1. C8H12 (space group C2/c, No. 15), at 2 GPa: LDA (remark: doubtful) mean electron mass 1.39 electron masses
2. Zr3In (space group Pm-3n): PET-OMAD-S (machine-learned potential) bulk modulus 94 GPa
3. Y3PtIn3Sn2 (space group P-62m, No. 189): r2SCAN plasma frequency 3.42 eV, rms Fermi velocity 4.76 ×10⁵ m/s, resistivity times mean free path 21.7 ×10⁻¹⁶ Ω m², lowest plasma frequency 2.99 eV, highest plasma frequency 3.61 eV, resistivity times mean free path along best axis 20.0 ×10⁻¹⁶ Ω m²
4. Sr2TiO(PO4)2 (space group Cc), Ho on Sr's site, site 4a at 0 0.38 0.5: r²SCAN with HSE06 band edges (remark: further charges may be stable; 4f levels left out) transition level above valence band (+1/0) 3.45 eV, transition level below conduction band (+1/0) 1.09 eV
5. BiGaIr2S6 (space group P21/m, No. 11), missing Ir atom, site 2e at 0.25 0.25 0.75, in the growth that favours it most: r²SCAN with HSE06 band edges formation energy with Fermi level in mid gap 1.08 eV
6. MgYZn2Pb (space group I-4m2, No. 119): PBEsol density of states within about 0.2 eV of the Fermi level 0.248 states/eV per atom, shear modulus (Hill average) 37.02 GPa, Young's modulus (Hill average) 93.09 GPa, elastic constant C11 103.8 GPa, elastic constant C12 48.15 GPa, elastic constant C13 37.69 GPa
7. Pd7Ga2Sn (space group I4/mmm, No. 139): r2SCAN mean interband ε2 from 800 to 2500 nm 50
8. Ni6AuZn2 (space group C2/m, No. 12): r2SCAN net spin moment (with spin-orbit coupling) 2.41 μB per formula unit
9. melt-quenched amorphous Si85O9H6 (density 2.171 g/cm³): r²SCAN+rVV10 (remark: a learned potential made the glass; this method failed its lab check; its conductivities tend to be low) Allen-Feldman thermal conductivity (600 K) 0.698 W/(m K)
10. La2Cu3CdSn4 (space group P-4m2, No. 115): r2SCAN (remark: doubtful) density of states within about 0.4 eV of the Fermi level 0.284 states/eV per atom
11. LaInSn6 (space group P4/mmm, No. 123): r2SCAN mean Bader basin volume (La) 24.2 Å³, mean Bader basin volume (In) 23.1 Å³, mean Bader basin volume (Sn) 28.6 Å³
12. melt-quenched amorphous Si0.36B0.21N0.16H0.27 (density 2.413 g/cm³): r²SCAN+rVV10 (remark: a learned potential made the glass; this method failed its lab check; its conductivities tend to be low) Allen-Feldman thermal conductivity (100 K) 0.376 W/(m K), Allen-Feldman thermal conductivity (150 K) 0.528 W/(m K), Allen-Feldman thermal conductivity (200 K) 0.630 W/(m K), Allen-Feldman thermal conductivity (250 K) 0.701 W/(m K), Allen-Feldman thermal conductivity (400 K) 0.814 W/(m K), Allen-Feldman thermal conductivity (500 K) 0.851 W/(m K)